First-principles data

Crystal; Symmetry; Method; Result
HfO6Sr2Ti; P4/mmm; TPSS; cell volume (10 atoms) 131.3 Å³
tantalum(III) chloride; C2/m; vdW-DF2; "unit cell volume 403.0 Å³; number of atoms in the cell 16"
Cd5O12V4; C2/c; r2SCAN+rVV10; conventional cell volume (Z = 4) 1031 Å³
OPtV3; Pm-3m; r²SCAN; "volume of the conventional unit cell 63.00 Å³; number of formula units Z 1"
TaTi3Zn2; P-3m1; optPBE-vdW; unit cell volume (6 atoms) 98.11 Å³
As3In7P3Sb; R3m; r²SCAN; unit cell volume (hexagonal axes, 42 atoms) 1185 Å³
Ga4AlP5; I-4; PBE; conventional cell volume (20 atoms) 417.0 Å³
Cs2O13V5; I4mm; r²SCAN; "volume of the conventional unit cell (Z = 2) 714.0 Å³; volume per atom 17.85 Å³"
Sr6Ca2MnFe7O24; Cmm2; r2SCAN+U; volume of the conventional unit cell (80 atoms) 897.6 Å³
Co2Mg5O8; Immm; r2SCAN+U; unit cell volume (30 atoms) 291.9 Å³
Na2CdOF2; I4/mmm; r2SCAN+rVV10; cell volume V (Z = 6) 444.2 Å³
Cu15CoFe2Sc18O39; P-62m; r2SCAN+U; unit cell volume (Z = 1) 936.0 Å³